* monoclinic Pb2TeSe4S2 in No. 5: DFT (LDA) unit cell volume 434.2 Å³, number of formula units Z 2
* alpha-CaB4O7: AM05 unit cell volume 966.7 Å³, number of atoms in the cell 96, volume per atom 10.07 Å³
* triclinic Zn4TeSSe2 in No. 1: PET-OMat-S (machine-learned potential) unit cell volume (16 atoms) 386.4 Å³, volume per atom 24.15 Å³
* tetragonal SrLaPt6P2 in No. 99: DFT-r2SCAN unit cell volume 183.0 Å³, number of atoms in the cell 10
* hexagonal RbNaO in No. 189: r²SCAN+rVV10 unit cell volume 159.7 Å³, number of formula units Z 3
* tetragonal LaScGa2O6 in No. 121: DFT-PBEsol unit cell volume 217.8 Å³, number of atoms in the cell 20
* tetragonal SrRhGe2Si in No. 107: DFT-r2SCAN unit cell volume (10 atoms) 194.3 Å³, volume per atom 19.43 Å³
* rhombohedral Ga5AlP2As4 in No. 146: DFT-HSE06 unit cell volume (hexagonal axes, Z = 3) 794.4 Å³, volume per atom 22.07 Å³